Computed values

TlBaMg2VO4(PO4)2 (P-3); r2SCAN+rVV10; cell volume V: 484.1 Å³; number of atoms in the cell: 38
rhombohedral Ga5PAs2Sb2 (R3m, rhombohedral); r²SCAN; cell volume V (hexagonal axes): 738.8 Å³; number of atoms in the cell: 30
Zr2FeB3 (P63/mmc); r²SCAN; cell volume V (12 atoms): 155.8 Å³
trigonal Te (P3121); LDA; cell volume V: 96.33 Å³; number of atoms in the cell: 3
tetragonal Fe2AlO4 (iron aluminum oxide) (I-4m2, tetragonal); r2SCAN+U; cell volume V (Z = 4): 285.3 Å³; volume per atom: 10.19 Å³
orthorhombic BaGe2 (barium germanide) (Fddd, orthorhombic); PET-OMat-S (machine-learned potential); cell volume V (Z = 8): 689.7 Å³; volume per atom: 28.74 Å³
hexagonal intermetallic NbIrAl (P-62c, hexagonal); r²SCAN; cell volume V (18 atoms): 288.5 Å³; volume per atom: 16.03 Å³
cubic Y2CaSe4 (yttrium calcium selenide) (Fd-3m, cubic); LDA; cell volume V (56 atoms): 1623 Å³
Cu2Ga (P63/mmc); r²SCAN; cell volume V: 75.42 Å³; number of atoms in the cell: 6
Be2SiO4 (Pnnm); r²SCAN; cell volume V (Z = 2): 101.9 Å³
hexagonal intermetallic BaSrAg4 (P6/mmm, hexagonal); r²SCAN; cell volume V (6 atoms): 168.8 Å³
rhombohedral K5H4F (R-3m, rhombohedral); OFR2; cell volume V (hexagonal axes, 30 atoms): 626.3 Å³
orthorhombic intermetallic ScNiCu (Cmcm, orthorhombic); r2SCAN+rVV10; cell volume V (Z = 4): 172.3 Å³
Al3TeSeS (P-1); HSEsol; cell volume V (12 atoms): 320.9 Å³; volume per atom: 26.74 Å³
LaMoSbO6 (P312); GGA-PBEsol; cell volume V (9 atoms): 128.9 Å³; volume per atom: 14.32 Å³
tetragonal intermetallic W2Ni6Be3 (I4/mmm, tetragonal); r²SCAN; cell volume V (22 atoms): 229.9 Å³
monoclinic intermetallic LaCoAl (P21/c, monoclinic); r²SCAN; cell volume V (Z = 4): 252.7 Å³
rhombohedral Bi3Sb (bismuth antimonide) (R3m, rhombohedral); r2SCAN+rVV10; cell volume V (hexagonal axes): 411.8 Å³; number of formula units Z: 3
BiGa2O5 (Pmc21); r2SCAN+rVV10; cell volume V: 366.7 Å³; number of formula units Z: 4
monoclinic Ag2In2GeSe6 (Cc, monoclinic); r2SCAN0; cell volume V (44 atoms): 1177 Å³
Sr2Cu2CoO2Se2 (I4/mmm); SevenNet-l3i5 (machine-learned potential); cell volume V (18 atoms): 307.4 Å³
orthorhombic CaYMoO4 (calcium yttrium molybdenum oxide) (Imma, orthorhombic); r2SCAN+U; cell volume V (Z = 4): 409.6 Å³; volume per atom: 14.63 Å³
K3H2I (P-3m1); r2SCAN+rVV10; cell volume V: 175.1 Å³; number of formula units Z: 1
monoclinic Al5In3Sb4As4 (Cm, monoclinic); HISS+SOC; cell volume V (32 atoms): 904.7 Å³